First-principles data

r²SCAN run on B2 MnPd, +1.2% equibiaxial strain in (001) (remark: not the ground state; doubtful) finished: mean Fermi velocity ⟨v_F⟩ = 6.434 10⁵ m/s, strain energy per atom = -6.762 meV/atom